Computed values

At the r2SCAN + SOC level, n-type conduction in antimony(III) selenide (#11) (remark: The undoped crystal's own electrons and holes change the coefficient by 10 μV/K or more up to 10¹⁹ per cm³ at 600 K and up to 10¹⁹ at 900 K, and the second set's often at heavier doping and lower temperature too. Those values, of which some even have their sign reversed, hang on the gap, and on giving electrons and holes the same relaxation time. r2SCAN usually makes a gap too narrow. HSE06 gives these bands a gap of 0.42 eV) shows a thermoelectric power (TEP) at 900 K with doping of 1e+19 per cubic centimetre of -152 uV/K, a thermoelectric power (TEP) at 900 K with doping of 1e+20 per cubic centimetre of -204 uV/K and a thermoelectric power (TEP) at 900 K with doping of 1e+21 per cubic centimetre of -100 uV/K.

At the r2SCAN + SOC level, n-type conduction in AgAuAl2O4 (#187) (remark: The undoped crystal's own electrons and holes change the coefficient by 10 μV/K or more up to 10¹⁸ per cm³ at 600 K and up to 10¹⁹ at 900 K, and the second set's often at heavier doping and lower temperature too. Those values hang on the gap, and on giving electrons and holes the same relaxation time. r2SCAN usually makes a gap too narrow. HSE06 gives these bands a gap of 1.36 eV) shows a thermoelectric power (TEP) at 900 K with doping of 1e+18 per cubic centimetre of -77 uV/K, a thermoelectric power (TEP) at 900 K with doping of 1e+19 per cubic centimetre of -293 uV/K, a thermoelectric power (TEP) at 900 K with doping of 1e+20 per cubic centimetre of -212 uV/K and a thermoelectric power (TEP) at 900 K with doping of 1e+21 per cubic centimetre of -58 uV/K.